| Crystal | Symmetry | Functional | Result |
|---|---|---|---|
| monoclinic Sc6NbAl3 | #11 | r2SCAN meta-GGA | niobium electric field gradient (V_zz) 3.07 ×10²¹ V/m²; EFG asymmetry parameter η at the Nb site 0.10; modulus of the niobium nuclear quadrupole coupling e²Qq/h 23.7 MHz; highest-frequency Nb NQR line 3.95 MHz |
| monoclinic Sr2YBiO6 | #14 | r2SCAN meta-GGA | bismuth electric field gradient (V_zz) 3.40 ×10²¹ V/m²; EFG asymmetry parameter η at the Bi site 0.81; modulus of the bismuth nuclear quadrupole coupling e²Qq/h 34.7 MHz; highest-frequency Bi NQR line 5.47 MHz |